DFT results

compound  space group  theory  static dielectric constant
BaCuLaS3  Cmcm  r²SCAN  14.1